2H delafossite AgAlO2 was studied in HSE06 hybrid DFT, where its conventional cell volume equals 88.26 Å³ and its number of atoms in the cell equals 8.
rhombohedral Nb6Pt7 (space group #166) was studied in PET-OMat-S (machine-learned potential), where its cell volume V (hexagonal axes, Z = 3) equals 662.7 Å³.